Computed values

Within r2SCAN with the coupling to phonons, LaMg4Pd (space group Pmma, No. 51) is found to have a γ (r2SCAN, with SOC correction if any) of 15.80 mJ/(mol K²).
LuZrCdTl5 (space group Pmmm, No. 47) was studied in Eliashberg theory (on r2SCAN's linear response, with PBEsol's spin-orbit correction), where its γ (r2SCAN, with SOC correction if any) equals 11.19 mJ/(mol K²), its Tc (anisotropic Eliashberg, r2SCAN, any SOC correction included) equals 0.8 K, its r2SCAN electron-phonon coupling constant λ including any spin-orbit correction equals 0.54, its Tc from the isotropic Eliashberg equations using r2SCAN with any SOC correction applied equals 0.8 K, its clean-limit London penetration depth (r2SCAN, with any spin-orbit correction) equals 56 nm and its coherence length ξ of the defect-free superconductor from r2SCAN, with any correction for spin-orbit interaction equals 733 nm.
Y4As3 (space group R-3m, No. 166) was studied in r2SCAN with the coupling to phonons, where its γ (r2SCAN, with SOC correction if any) equals 7.44 mJ/(mol K²).
Within r2SCAN with the coupling to phonons, Mo4TcSiB2 (space group Amm2, No. 38) is found to have a γ (r2SCAN, with SOC correction if any) of 17.84 mJ/(mol K²).
Ba3ZnGa (space group Amm2, No. 38) (spin-orbit: if heavy) was studied in r2SCAN with the coupling to phonons, where its γ (r2SCAN, with SOC correction if any) equals 13.01 mJ/(mol K²).
Within r2SCAN with the coupling to phonons, NiBe6 (space group R-3) (spin-orbit: if heavy) is found to have a γ (r2SCAN, with SOC correction if any) of 6.23 mJ/(mol K²).
Within r2SCAN with the coupling to phonons, Ti4N3 (space group R-3m, No. 166) is found to have a γ (r2SCAN, with SOC correction if any) of 11.27 mJ/(mol K²).
Within r2SCAN with the coupling to phonons, La3YSi8 (space group P-4m2, No. 115) (spin-orbit: if heavy) is found to have a γ (r2SCAN, with SOC correction if any) of 20.03 mJ/(mol K²).
YB (space group R-3m, No. 166) was studied in r2SCAN with the coupling to phonons, where its γ (r2SCAN, with SOC correction if any) equals 7.35 mJ/(mol K²).
ScZr2Nb5Cu4 (space group P4/mmm, No. 123) (spin-orbit: if heavy) was studied in r2SCAN with the coupling to phonons, where its γ (r2SCAN, with SOC correction if any) equals 47.06 mJ/(mol K²).
Within r2SCAN with the coupling to phonons, NaCl-type ScSe is found to have a γ (r2SCAN, with SOC correction if any) of 6.94 mJ/(mol K²).
Within r2SCAN with the coupling to phonons, Mg2RhAg (space group P4/mmm, No. 123) is found to have a γ (r2SCAN, with SOC correction if any) of 3.33 mJ/(mol K²).